Simulation summary

Calculations on apatite-type Ba2La3Si3O12F with r2SCAN+U, at the ground state's structure yield a Ce(III) 5d level depth below E_C (est.) of 0.92 eV.
With r2SCAN+U, at the ground state's structure, we obtain for LiBaMgGaSiN4 in I-4 a Ce(III) 5d level depth below E_C (est.) of -0.09 eV.
Calculations on Ca2Lu3GaSi2O12 in I41/acd with PBEsol, at the ground state's structure yield a Ce(III) 5d level depth below E_C (est.) of 0.40 eV.